{"compound": "TiNiCo2", "space_group": "#123", "system": "at 2.5 GPa", "method": "PBEsol", "volumetric change [%]": -1.134}
{"compound": "4H-tin disulfide", "system": "at 2 GPa", "method": "r2SCAN+D3(BJ)", "volumetric change [%]": -5.484}
{"compound": "CaAgCuSi2", "space_group": "#119", "system": "at 6 GPa", "method": "r2SCAN", "volumetric change [%]": -5.624}
{"compound": "MgSc2SnO6", "space_group": "#146", "system": "at 12 GPa", "method": "r2SCAN", "volumetric change [%]": -6.025}
{"compound": "Ti2SnSe6", "space_group": "#162", "system": "at 0.5 GPa", "method": "r2SCAN+D3(BJ)", "volumetric change [%]": -1.549}
{"compound": "Mg2Y3", "space_group": "P4/mmm", "system": "at 3 GPa", "method": "r2SCAN", "volumetric change [%]": -6.237}
{"compound": "Zr2CO", "space_group": "#166", "system": "at 2 GPa", "method": "r2SCAN", "volumetric change [%]": -0.928}
{"compound": "NbCo3Al2", "space_group": "#123", "system": "at 20 GPa", "method": "r2SCAN", "volumetric change [%]": -7.817}